DFT results

| Formula | Space group | System | Theory | Remark | Result |
|---|---|---|---|---|---|
| ErMoO4Cl | C2/m | magnesium replacing erbium | r²SCAN with HSE06 band edges | - | ZPL of the conduction-band-to-defect transition (initial charge state 0) 2.68 eV; relaxation energy E_rel (electron capture, initial charge 0) 1.36 eV; average phonon energy for electron capture in charge state 0 36 meV; Huang–Rhys factor (lower bound) for electron capture in the 0 charge state 38.2; classical electron capture barrier ΔE_b (initial charge 0) 0.32 eV; luminescence band maximum for radiative capture of an electron by the defect with charge 0 1.32 eV |
| brownmillerite Sr2In2O5 | Ima2 | nitrogen replacing oxygen, site 4b at 0.25 0.62 0.39 | r²SCAN with HSE06 band edges | - | ZPL of the conduction-band-to-defect transition (initial charge state 0) 1.40 eV; relaxation energy E_rel (electron capture, initial charge 0) 0.85 eV; average phonon energy for electron capture in charge state 0 45 meV; Huang–Rhys factor (lower bound) for electron capture in the 0 charge state 18.9; classical electron capture barrier ΔE_b (initial charge 0) 0.09 eV |
| RbNdMo2O8 | Pbcn | neodymium-on-rubidium antisite | r²SCAN with HSE06 band edges | - | zero-phonon line energy E_ZPL for capture of a hole by the defect with charge +1 4.28 eV; relaxation energy for hole capture in charge state +1 0.57 eV; mean energy of the phonons coupled to hole capture by a centre of charge +1 76 meV; lower bound on the HR factor for hole capture at charge +1 7.6; classical hole capture barrier from the configuration coordinate diagram (initial charge +1) 6.00 eV; PL peak position for radiative hole capture by the +1 charge state 3.71 eV |
| YSc3O6 | Ia-3 | magnesium replacing yttrium | r²SCAN with HSE06 band edges | - | ZPL of the conduction-band-to-defect transition (initial charge state 0) 4.49 eV; relaxation energy E_rel (electron capture, initial charge 0) 1.20 eV; average phonon energy for electron capture in charge state 0 55 meV; Huang–Rhys factor (lower bound) for electron capture in the 0 charge state 21.7; classical electron capture barrier ΔE_b (initial charge 0) 2.26 eV; luminescence band maximum for radiative capture of an electron by the defect with charge 0 3.29 eV |
| SrMg2S3 | P-3m1 | magnesium vacancy | r²SCAN with HSE06 band edges | further charges may be stable | ZPL of the conduction-band-to-defect transition (initial charge state +2) 2.31 eV; relaxation energy E_rel (electron capture, initial charge +2) 1.53 eV; average phonon energy for electron capture in charge state +2 26 meV; Huang–Rhys factor (lower bound) for electron capture in the +2 charge state 59.8; classical electron capture barrier ΔE_b (initial charge +2) 0.10 eV; luminescence band maximum for radiative capture of an electron by the defect with charge +2 0.79 eV |
| gallium niobate | C2/m | silicon replacing gallium | r²SCAN with HSE06 band edges | further charges may be stable | zero-phonon line energy E_ZPL for capture of a hole by the defect with charge 0 4.46 eV; relaxation energy for hole capture in charge state 0 0.92 eV; mean energy of the phonons coupled to hole capture by a centre of charge 0 84 meV; lower bound on the HR factor for hole capture at charge 0 11.0; classical hole capture barrier from the configuration coordinate diagram (initial charge 0) 3.40 eV; PL peak position for radiative hole capture by the 0 charge state 3.54 eV |
| YSbS3 | P21/m | yttrium vacancy | r²SCAN+rVV10 with HSE06 band edges | further charges may be stable | ZPL of the conduction-band-to-defect transition (initial charge state +3) 1.21 eV; relaxation energy E_rel (electron capture, initial charge +3) 0.95 eV; average phonon energy for electron capture in charge state +3 15 meV; Huang–Rhys factor (lower bound) for electron capture in the +3 charge state 63.5; classical electron capture barrier ΔE_b (initial charge +3) 0.02 eV |
| Ba2ZrTiO6 | Fm-3m | Al on Ti's site | r²SCAN with HSE06 band edges | - | ZPL of the conduction-band-to-defect transition (initial charge state 0) 3.28 eV; relaxation energy E_rel (electron capture, initial charge 0) 0.98 eV; average phonon energy for electron capture in charge state 0 56 meV; Huang–Rhys factor (lower bound) for electron capture in the 0 charge state 17.3; classical electron capture barrier ΔE_b (initial charge 0) 1.35 eV; luminescence band maximum for radiative capture of an electron by the defect with charge 0 2.30 eV |
| LiNbO3-type magnesium metatitanate | - | oxygen vacancy | r²SCAN with HSE06 band edges | further charges may be stable | zero-phonon line energy E_ZPL for capture of a hole by the defect with charge +1 3.64 eV; relaxation energy for hole capture in charge state +1 0.98 eV; mean energy of the phonons coupled to hole capture by a centre of charge +1 64 meV; lower bound on the HR factor for hole capture at charge +1 15.3; classical hole capture barrier from the configuration coordinate diagram (initial charge +1) 1.79 eV; PL peak position for radiative hole capture by the +1 charge state 2.66 eV |
| cobalt phosphoselenide | Pbca | selenium vacancy | r²SCAN with HSE06 band edges | - | ZPL of the conduction-band-to-defect transition (initial charge state +1) 0.83 eV; relaxation energy E_rel (electron capture, initial charge +1) 0.24 eV; average phonon energy for electron capture in charge state +1 16 meV; Huang–Rhys factor (lower bound) for electron capture in the +1 charge state 14.9; classical electron capture barrier ΔE_b (initial charge +1) 0.35 eV; luminescence band maximum for radiative capture of an electron by the defect with charge +1 0.59 eV |
| zirconium dioxide | Pca21 | carbon replacing oxygen, site 4a at 0.13 0.43 0.36 | DD-RSH-CAM | further charges may be stable | ZPL of the conduction-band-to-defect transition (initial charge state +4) 3.24 eV; relaxation energy E_rel (electron capture, initial charge +4) 1.49 eV; average phonon energy for electron capture in charge state +4 86 meV; Huang–Rhys factor (lower bound) for electron capture in the +4 charge state 17.3; classical electron capture barrier ΔE_b (initial charge +4) 0.51 eV; luminescence band maximum for radiative capture of an electron by the defect with charge +4 1.75 eV |
| zincblende magnesium selenide | - | oxygen replacing selenium | r²SCAN+rVV10 with HSE06 band edges | - | ZPL of the conduction-band-to-defect transition (initial charge state +1) 3.34 eV; relaxation energy E_rel (electron capture, initial charge +1) 0.49 eV; average phonon energy for electron capture in charge state +1 31 meV; Huang–Rhys factor (lower bound) for electron capture in the +1 charge state 15.7; classical electron capture barrier ΔE_b (initial charge +1) 4.15 eV; luminescence band maximum for radiative capture of an electron by the defect with charge +1 2.85 eV |
| h-BN | P63/mmc | B vacancy | r²SCAN+rVV10 with HSE06 band edges | The perfect crystal gains by a distortion that a defect or a carrier set off in another calculation, so it is probably unstable at 0 K, and these numbers are for the undistorted form | ZPL of the conduction-band-to-defect transition (initial charge state 0) 3.25 eV; average phonon energy for electron capture in charge state 0 129 meV; luminescence band maximum for radiative capture of an electron by the defect with charge 0 2.79 eV |
| K2Na4Be2O5 | P42/mnm | nitrogen replacing oxygen, site 8j at 0.23 0.23 0.36 | r²SCAN with HSE06 band edges | - | zero-phonon line energy E_ZPL for capture of a hole by the defect with charge -1 3.18 eV; relaxation energy for hole capture in charge state -1 0.86 eV; mean energy of the phonons coupled to hole capture by a centre of charge -1 73 meV; lower bound on the HR factor for hole capture at charge -1 11.7; classical hole capture barrier from the configuration coordinate diagram (initial charge -1) 1.57 eV; PL peak position for radiative hole capture by the -1 charge state 2.32 eV |
| CdGa4As4Se | R3m | fluorine replacing selenium | r²SCAN with HSE06 band edges | further charges may be stable | zero-phonon line energy E_ZPL for capture of a hole by the defect with charge -1 0.61 eV; relaxation energy for hole capture in charge state -1 0.22 eV; mean energy of the phonons coupled to hole capture by a centre of charge -1 22 meV; lower bound on the HR factor for hole capture at charge -1 10.3; classical hole capture barrier from the configuration coordinate diagram (initial charge -1) 0.17 eV; PL peak position for radiative hole capture by the -1 charge state 0.39 eV |
| stannite-type CuZn2GaS4 | - | hydrogen at an interstitial site | r²SCAN with HSE06 band edges | - | zero-phonon line energy E_ZPL for capture of a hole by the defect with charge -1 1.44 eV; relaxation energy for hole capture in charge state -1 0.77 eV; classical hole capture barrier from the configuration coordinate diagram (initial charge -1) 0.15 eV; PL peak position for radiative hole capture by the -1 charge state 0.68 eV |
| zincblende aluminium phosphide | - | phosphorus-on-aluminum antisite | r²SCAN with HSE06 band edges | - | zero-phonon line energy E_ZPL for capture of a hole by the defect with charge +1 1.19 eV; relaxation energy for hole capture in charge state +1 0.30 eV; mean energy of the phonons coupled to hole capture by a centre of charge +1 42 meV; lower bound on the HR factor for hole capture at charge +1 7.1; classical hole capture barrier from the configuration coordinate diagram (initial charge +1) 0.65 eV; PL peak position for radiative hole capture by the +1 charge state 0.88 eV |
| BaZn2(AsO4)2 | P21/c | arsenic vacancy, site 4e at 0.06 0.09 0.74 | r²SCAN with HSE06 band edges | - | ZPL of the conduction-band-to-defect transition (initial charge state +1) 2.76 eV; relaxation energy E_rel (electron capture, initial charge +1) 1.77 eV; luminescence band maximum for radiative capture of an electron by the defect with charge +1 0.99 eV; luminescence band width at 300 K for capture of an electron by the defect with charge +1 0.84 eV |
| β-PtO2 | Pnnm | interstitial Cu | r²SCAN with HSE06 band edges | - | zero-phonon line energy E_ZPL for capture of a hole by the defect with charge +1 1.05 eV; relaxation energy for hole capture in charge state +1 0.10 eV; mean energy of the phonons coupled to hole capture by a centre of charge +1 49 meV; PL peak position for radiative hole capture by the +1 charge state 0.95 eV |
| α-silicon nitride | - | calcium replacing silicon, site 6c at 0.08 0.51 0 | r²SCAN with HSE06 band edges | - | ZPL of the conduction-band-to-defect transition (initial charge state -1) 3.00 eV; relaxation energy E_rel (electron capture, initial charge -1) 0.87 eV; average phonon energy for electron capture in charge state -1 91 meV; Huang–Rhys factor (lower bound) for electron capture in the -1 charge state 9.5; classical electron capture barrier ΔE_b (initial charge -1) 1.32 eV; luminescence band maximum for radiative capture of an electron by the defect with charge -1 2.14 eV |
| Ba2YAlSe5 | P-1 | Mg on Al's site | r²SCAN+rVV10 with HSE06 band edges | further charges may be stable | ZPL of the conduction-band-to-defect transition (initial charge state 0) 1.86 eV; relaxation energy E_rel (electron capture, initial charge 0) 0.67 eV; average phonon energy for electron capture in charge state 0 20 meV; Huang–Rhys factor (lower bound) for electron capture in the 0 charge state 32.8; classical electron capture barrier ΔE_b (initial charge 0) 0.53 eV; luminescence band maximum for radiative capture of an electron by the defect with charge 0 1.19 eV |
| tetragonal perovskite BTO | - | arsenic replacing oxygen, site 1b at 0.5 0.5 0.04 | r²SCAN with HSE06 band edges | further charges may be stable; By its imaginary polar vibration the perfect crystal would distort at 0 K, and these numbers are for the undistorted form | zero-phonon line energy E_ZPL for capture of a hole by the defect with charge -1 2.35 eV; relaxation energy for hole capture in charge state -1 0.68 eV; mean energy of the phonons coupled to hole capture by a centre of charge -1 61 meV; lower bound on the HR factor for hole capture at charge -1 11.3; classical hole capture barrier from the configuration coordinate diagram (initial charge -1) 1.01 eV; PL peak position for radiative hole capture by the -1 charge state 1.66 eV |
| Rb2NaHoF6 | I4/m | rubidium vacancy | r²SCAN with HSE06 band edges | further charges may be stable | ZPL of the conduction-band-to-defect transition (initial charge state 0) 6.39 eV; relaxation energy E_rel (electron capture, initial charge 0) 2.96 eV; average phonon energy for electron capture in charge state 0 46 meV; Huang–Rhys factor (lower bound) for electron capture in the 0 charge state 64.9; classical electron capture barrier ΔE_b (initial charge 0) 1.00 eV; luminescence band maximum for radiative capture of an electron by the defect with charge 0 3.43 eV |
| In3GaP4 | P-43m | oxygen replacing phosphorus | r²SCAN with HSE06 band edges | - | zero-phonon line energy E_ZPL for capture of a hole by the defect with charge 0 1.20 eV; relaxation energy for hole capture in charge state 0 0.24 eV; mean energy of the phonons coupled to hole capture by a centre of charge 0 28 meV; lower bound on the HR factor for hole capture at charge 0 8.4; classical hole capture barrier from the configuration coordinate diagram (initial charge 0) 0.97 eV; PL peak position for radiative hole capture by the 0 charge state 0.96 eV |
| grossite (CA2) | - | oxygen vacancy, site 4e at 0 0.47 0.25 | r²SCAN with HSE06 band edges | further charges may be stable | zero-phonon line energy E_ZPL for capture of a hole by the defect with charge 0 2.94 eV; relaxation energy for hole capture in charge state 0 1.57 eV; mean energy of the phonons coupled to hole capture by a centre of charge 0 64 meV; lower bound on the HR factor for hole capture at charge 0 24.5; classical hole capture barrier from the configuration coordinate diagram (initial charge 0) 0.30 eV; PL peak position for radiative hole capture by the 0 charge state 1.37 eV |
| Ga2AlN3 | Imm2 | nitrogen vacancy, site 4d at 0 0.16 0.76 | r²SCAN with HSE06 band edges | - | zero-phonon line energy E_ZPL for capture of a hole by the defect with charge 0 3.17 eV; relaxation energy for hole capture in charge state 0 0.69 eV; mean energy of the phonons coupled to hole capture by a centre of charge 0 54 meV; lower bound on the HR factor for hole capture at charge 0 12.7; classical hole capture barrier from the configuration coordinate diagram (initial charge 0) 2.25 eV; PL peak position for radiative hole capture by the 0 charge state 2.49 eV |
| ZnPdF6 | R-3 | native fluorine interstitial | r²SCAN with HSE06 band edges | - | zero-phonon line energy E_ZPL for capture of a hole by the defect with charge -1 2.88 eV; relaxation energy for hole capture in charge state -1 1.09 eV; mean energy of the phonons coupled to hole capture by a centre of charge -1 21 meV; lower bound on the HR factor for hole capture at charge -1 52.8; classical hole capture barrier from the configuration coordinate diagram (initial charge -1) 0.73 eV; PL peak position for radiative hole capture by the -1 charge state 1.79 eV |
| indium titanate | Pnma | nickel replacing indium, site 4c at 0.17 0.25 0.74 | r²SCAN with HSE06 band edges | - | ZPL of the conduction-band-to-defect transition (initial charge state 0) 1.95 eV; average phonon energy for electron capture in charge state 0 67 meV |
| BaZnSnS4 | Fdd2 | potassium replacing barium, site 8a at 0 0 0.5 | r²SCAN+rVV10 with HSE06 band edges | further charges may be stable | ZPL of the conduction-band-to-defect transition (initial charge state 0) 2.82 eV; relaxation energy E_rel (electron capture, initial charge 0) 0.61 eV; average phonon energy for electron capture in charge state 0 26 meV; Huang–Rhys factor (lower bound) for electron capture in the 0 charge state 23.3; classical electron capture barrier ΔE_b (initial charge 0) 2.02 eV; luminescence band maximum for radiative capture of an electron by the defect with charge 0 2.21 eV |
| berndtite (tin(IV) sulfide) | P-3m1 | tin vacancy | r²SCAN+rVV10 with HSE06 band edges | further charges may be stable | ZPL of the conduction-band-to-defect transition (initial charge state +2) 1.32 eV; relaxation energy E_rel (electron capture, initial charge +2) 0.63 eV; average phonon energy for electron capture in charge state +2 15 meV; Huang–Rhys factor (lower bound) for electron capture in the +2 charge state 42.5; classical electron capture barrier ΔE_b (initial charge +2) 0.19 eV; luminescence band maximum for radiative capture of an electron by the defect with charge +2 0.69 eV |
| barium magnesium disilicate | C2/c | aluminum replacing silicon | r²SCAN with HSE06 band edges | further charges may be stable | ZPL of the conduction-band-to-defect transition (initial charge state 0) 4.39 eV; relaxation energy E_rel (electron capture, initial charge 0) 1.25 eV; average phonon energy for electron capture in charge state 0 57 meV; Huang–Rhys factor (lower bound) for electron capture in the 0 charge state 21.9; classical electron capture barrier ΔE_b (initial charge 0) 1.96 eV; luminescence band maximum for radiative capture of an electron by the defect with charge 0 3.14 eV |
| YCuW2O8 | P-1 | Nb on W's site | r²SCAN with HSE06 band edges | further charges may be stable | ZPL of the conduction-band-to-defect transition (initial charge state 0) 1.67 eV; relaxation energy E_rel (electron capture, initial charge 0) 0.39 eV; average phonon energy for electron capture in charge state 0 65 meV; Huang–Rhys factor (lower bound) for electron capture in the 0 charge state 6.0; classical electron capture barrier ΔE_b (initial charge 0) 1.04 eV; luminescence band maximum for radiative capture of an electron by the defect with charge 0 1.28 eV |